Computed values

monoclinic F$_2$O$_9$Sr$_2$Ti$_4$ [C2/m, monoclinic] by r²SCAN -> electron density of states mass 3.3 m_e, effective density of conduction states at 300 K 1.5e+20 per cm³, distance to the next conduction band 0.19 eV, hole mass 4.0 m_e, hole density of states mass 6.7 m_e, effective density of valence states at 300 K 4.3e+20 per cm³
monoclinic Al(NO$_3$)$_3$·6H$_2$O [C2/c, monoclinic] by HSE06 -> formation energy -0.97 eV/atom; vs measured: Al(NO3)3(H2O)6 (phase not stated): formation enthalpy -680.89 kcal/mol (298 K)